Simulation summary

Crystal & Space group & Theory & Unit-cell volume (6 atoms) [Å³] \\
\hline
Pb2CdS3 (lead cadmium sulfide) & P-3m1 & RPBE & 156.1 \\